Calculated properties

DFT (r2SCAN) gives γ''-NbNi<sub>3</sub> (at T = 300 K) a median free path (heat carriers) of 20 nm, a median speed (heat carriers) of 2.7 km/s and a median lifetime (heat carriers) of 8.5 ps.
r2SCAN+U predicts that SrMg<sub>14</sub>FeO<sub>16</sub> [No. 47] (at T = 300 K) has a median free path (heat carriers) of 3.5 nm, a median speed (heat carriers) of 4.1 km/s and a median lifetime (heat carriers) of 1.0 ps.
r2SCAN+rVV10 predicts that PdPS [Pbcn] (at 600 K) has a median free path (heat carriers) of 87 nm, a median speed (heat carriers) of 3.3 km/s and a median lifetime (heat carriers) of 21 ps.
r2SCAN+rVV10 predicts that BeIn<sub>2</sub>Se<sub>4</sub> [No. 121] (at T = 300 K) has a median free path (heat carriers) of 100 nm, a median speed (heat carriers) of 2.0 km/s and a median lifetime (heat carriers) of 42 ps.
DFT (r2SCAN) gives SrB2O4 [P21/c] (at 300 K) a median free path (heat carriers) of 33 nm, a median speed (heat carriers) of 3.2 km/s and a median lifetime (heat carriers) of 11 ps.
DFT (r2SCAN) gives BiZrO<sub>4</sub> [No. 2] (at T = 300 K) a median free path (heat carriers) of 20 nm, a median speed (heat carriers) of 2.4 km/s and a median lifetime (heat carriers) of 8.0 ps.
r2SCAN+U predicts that BaCo<sub>2</sub>Sn<sub>2</sub>O<sub>7</sub> [No. 12] (at T = 300 K) has a median free path (heat carriers) of 20 nm, a median speed (heat carriers) of 3.0 km/s and a median lifetime (heat carriers) of 6.5 ps.
DFT (r2SCAN) gives quartz-type BPO4 [P3121] (at 600 K) a median free path (heat carriers) of 12 nm, a median speed (heat carriers) of 4.5 km/s and a median lifetime (heat carriers) of 2.5 ps.
r2SCAN+rVV10 gives BaInAlTe<sub>4</sub> [No. 125] (at T = 300 K) a median free path (heat carriers) of 35 nm, a median speed (heat carriers) of 1.4 km/s and a median lifetime (heat carriers) of 20 ps.
DFT (r2SCAN) gives CaCTeO<sub>5</sub> [No. 61] (at T = 300 K) a median free path (heat carriers) of 21 nm, a median speed (heat carriers) of 2.6 km/s and a median lifetime (heat carriers) of 6.9 ps.
DFT (r2SCAN) predicts that YCuSe<sub>2</sub> [No. 12] (at T = 300 K) has a median free path (heat carriers) of 46 nm, a median speed (heat carriers) of 2.1 km/s and a median lifetime (heat carriers) of 16 ps.
r2SCAN+rVV10 predicts that Ga<sub>2</sub>TeSe<sub>2</sub> [No. 9] (at T = 600 K) has a median free path (heat carriers) of 30 nm, a median speed (heat carriers) of 1.7 km/s and a median lifetime (heat carriers) of 16 ps.
DFT (r2SCAN) gives ScZr<sub>3</sub>F<sub>15</sub> [No. 167] (at T = 300 K) a median free path (heat carriers) of 7.8 nm, a median speed (heat carriers) of 2.7 km/s and a median lifetime (heat carriers) of 2.6 ps.
r2SCAN+rVV10 gives CdIn<sub>2</sub>SiAs<sub>4</sub> [No. 121] (at T = 600 K) a median free path (heat carriers) of 94 nm, a median speed (heat carriers) of 2.2 km/s and a median lifetime (heat carriers) of 35 ps.
r2SCAN+rVV10 gives GeSbS [No. 52] (at T = 600 K) a median free path (heat carriers) of 31 nm, a median speed (heat carriers) of 1.5 km/s and a median lifetime (heat carriers) of 17 ps.
DFT (r2SCAN) gives Bi2Al4O9 [Pbam] (at 600 K) a median free path (heat carriers) of 40 nm, a median speed (heat carriers) of 2.8 km/s and a median lifetime (heat carriers) of 13 ps.